First-principles data

- CaClI in C2/m: GW (G0W0 from HSE06) computed bandgap 6.8 eV
- CrCo5 in Amm2: r²SCAN mean atoms-in-molecules (AIM) charge on Cr 0.61 e, mean atoms-in-molecules (AIM) charge on Co -0.12 e
- Tl3YSn2Se6 in C2/m: r²SCAN+rVV10 N(E<sub>F</sub>) including spin-orbit coupling 0.49 per eV per atom
- Sc<sub>2</sub>PdAu in P4/mmm: r²SCAN shortest Sc–Pd bond length 2.87 Å, shortest Sc–Au bond length 2.92 Å
- Sr<sub>2</sub>VO(AsO<sub>4</sub>)<sub>2</sub> in Cc: r²SCAN+U band-gap shift per unit pressure -46.2 meV/GPa, computed change in band gap per unit volumetric strain 4.25 eV, computed direct-gap volume deformation potential a<sub>V</sub> 4.23 eV, fractional change in magnetic moment per fractional change in volume 0.27, bulk modulus (K) 91.9 GPa
- BaPdPtZn in R3m: r²SCAN C11 118 GPa, C12 42.6 GPa, C13 27.9 GPa, C33 97.4 GPa, C44 13.9 GPa, C14 0.7 GPa
- La2AgSn8 in P4/mmm: r²SCAN Drude plasma frequency 4.87 eV, rms band velocity at the Fermi level 7.18 ×10⁵ m/s, electrical resistivity times electron MFP 16.2 ×10⁻¹⁶ Ω m², minimum plasma frequency 4.63 eV, ħω_p (max) 4.98 eV, ρλ product along the best axis 16.0 ×10⁻¹⁶ Ω m²
- Pd<sub>3</sub>Co<sub>3</sub>Ni in Fmm2, lattice parameters set to Fe<sub>3</sub>Co<sub>3</sub>Ni values: r²SCAN DOS within ~0.2 eV of E<sub>F</sub> 0.798 states/eV per atom, degree of spin polarisation around E<sub>F</sub> -65.02 %, maximum site-projected spin moment 2.107 μ_B
- NaCl-type scandium phosphide(100) surface, terminated by ScP over ScP: r²SCAN surface energy 0.8 J/m^2
- Tl<sub>2</sub>BaFe<sub>3</sub>F<sub>12</sub> in C2/m: HSE06 magnitude of the largest Fe magnetic moment within atomic spheres 4.08 μ_B, magnitude of the largest F magnetic moment within atomic spheres 0.11 μ_B
- CaMgIr in P-62m: r²SCAN reflectivity at 450 nm 51 %, reflectivity at 550 nm 52 %, reflectivity at 633 nm 58 %, reflectivity at 650 nm 60 %
- PtTeS on GaS: r²SCAN+rVV10 with HSE06 band edges conduction-band offset (PtTeS minus GaS) -1.670 eV